With DFT-r2SCAN, we obtain for the S_{O}–N_{i} pair in monoclinic hafnium(IV) oxide in P21/c, no. 14 (remark: S_O–N_i(-1) can rearrange into a lower defect; S_O–N_i can rearrange into a lower defect; a level of S_O–N_i may be missing) a metastable (1-/2-) level relative to the valence band maximum of 2.73 eV.
With DFT-r2SCAN, we obtain for the Ca_{Ga}–N_{O} pair in beta-gallium sesquioxide in C2/m, no. 12 (remark: Ca_Ga–N_O(+1) has rearranged away from the named sites; the host may rearrange around Ca_Ga–N_O(+1)) a metastable (2+/1+) level relative to the valence band maximum of 0.17 eV and a metastable (1+/0) level relative to the valence band maximum of 1.35 eV.
With DFT-r2SCAN, we obtain for Ca_{Zr} in monoclinic zirconium(IV) oxide (remark: the host may rearrange around Ca_Zr(0)) a metastable (0/1-) level relative to the valence band maximum of 0.75 eV.